Simulation summary

Formula, Symmetry, Functional, "Calculated smallest direct band-gap energy Eg,dir [eV]", Calculated band gap in the presence of spin-orbit coupling [eV]
NpYCa2O6, No. 146, DFT (r2SCAN), 1.14, 0.95